Within r2SCAN + spin-orbit coupling, free carriers (electrons) in Ba2SrTi2O7 [I4/mmm, No. 139] is found to have a maximum power factor per unit relaxation time (PF/τ) at 300 K of 8.1 ×10¹⁰ W/(m K² s), a maximum power factor per unit relaxation time (PF/τ) at 600 K of 19 ×10¹⁰ W/(m K² s) and a maximum power factor per unit relaxation time (PF/τ) at 900 K of 29 ×10¹⁰ W/(m K² s). TaNb5As2P4 [Imm2, No. 44] (-3% biaxial strain parallel to (001), zero out-of-plane strain) was studied in PET-OMAD-S (machine-learned potential), where its lowest zone-center optical phonon frequency (negative if imaginary) equals 55.29 cm^-1. Within DFT-r2SCAN, EuTaO4 [P2/c, No. 13] is found to have an average electron effective mass of 33.00 m_e. Within DFT-r2SCAN, ZrNbCu [P4/nmm] is found to have a D(EF) of 0.84 per eV per atom.